Calculated properties

With r²SCAN, we obtain for Mo4Lu2O15 (P21/c, monoclinic) a formation energy of -2.58 eV/atom.

Calculations on AlCuTeS (Cc, monoclinic) with r²SCAN yield a formation energy of -0.65 eV/atom.

With DFT-LDA, we obtain for PtRuLaSi2 (P4/nmm, tetragonal) (remark: doubtful: it includes the strain energy of another functional's geometry) a formation energy of -1.02 eV/atom.

Calculations on Sn2Al2O5 (P-1, triclinic) with r2SCAN+rVV10 yield a formation energy of -2.44 eV/atom.